| compound | symmetry | case | method | result |
|---|---|---|---|---|
| CdSiN2 | I-42d | -2.4% biaxial strain in the (001) plane | PET-MAD-S 1.6+D3(BJ) (machine-learned potential) | strain energy 10.31 meV per atom; half-trace of the in-plane stress tensor (compression negative) -5.950 GPa |
| L10 NiFe | P4/mmm | +1.12% shear strain between [001] and [100] | PET-OMat-S (machine-learned potential) | strain energy 0.540 meV per atom; shear stress 1.371 GPa |